We ran r2SCAN meta-GGA on Na3Mg2TcO6 in C2/m and found that its E_hull is 1 meV per atom, its atomization energy per atom is 4.68 eV atom⁻¹ and its theoretical density is 4.03 g cm⁻³.

When NaGaTeO5 in C2/c is calculated with r2SCAN meta-GGA, the E_hull is 0.0 meV per atom, the atomization energy per atom is 4.18 eV atom⁻¹, the theoretical density is 5.03 g cm⁻³ and the E_form (SOC) is -1.626 eV atom⁻¹.

We ran r2SCAN meta-GGA on K₂IrTe₃O₁₂ in C2/m and found that its E_hull is 0.0 meV per atom, its atomization energy per atom is 4.01 eV atom⁻¹, its theoretical density is 5.46 g cm⁻³ and its E_form (SOC) is -1.243 eV atom⁻¹.

We ran r2SCAN+rVV10 on C₃H₅F₅O₂S in P2₁/c and found that its E_hull is 250 meV per atom, its atomization energy per atom is 4.06 eV atom⁻¹ and its theoretical density is 2.21 g cm⁻³.

When Ag₂CdI₄ in I-42m is calculated with r2SCAN+rVV10, the E_hull is 21 meV per atom, the atomization energy per atom is 2.36 eV atom⁻¹, the theoretical density is 5.41 g cm⁻³ and the E_form (SOC) is -0.423 eV atom⁻¹.

When Na₂MgMoO₄ in P2/m is calculated with r2SCAN+U, the E_hull is 18 meV per atom and the theoretical density is 4.34 g cm⁻³.

When Ba₃Ca(CN₂)N₂ in Pnma is calculated with r2SCAN meta-GGA, the E_hull is 1 meV per atom, the atomization energy per atom is 4.71 eV atom⁻¹ and the theoretical density is 4.64 g cm⁻³.

We ran r2SCAN+rVV10 on NdUBr₆ in Amm2 (remark: 4f levels left out) and found that its E_hull is 0.0 meV per atom, its theoretical density is 5.99 g cm⁻³ and its net magnetisation without the 4f contribution is 3 μB per formula unit.

When CuPuGeTe3 in P21/m is calculated with r2SCAN+rVV10, the E_hull is 72 meV per atom, the atomization energy per atom is 3.82 eV atom⁻¹, the theoretical density is 7.74 g cm⁻³ and the E_form (SOC) is -0.560 eV atom⁻¹.

We ran r2SCAN meta-GGA on K₂Sb₄O₁₁ in C2/m and found that its E_hull is 0.0 meV per atom, its atomization energy per atom is 4.20 eV atom⁻¹, its theoretical density is 4.65 g cm⁻³ and its E_form (SOC) is -1.657 eV atom⁻¹.

When Ba2HOAt in C2/m is calculated with r2SCAN+rVV10, the E_hull is 0.0 meV per atom, the theoretical density is 5.76 g cm⁻³ and the E_form (SOC) is -1.902 eV atom⁻¹.

When CaIn₂As₂ in R-3m is calculated with r2SCAN+rVV10, the E_hull is 0.0 meV per atom, the atomization energy per atom is 3.49 eV atom⁻¹ and the theoretical density is 5.26 g cm⁻³.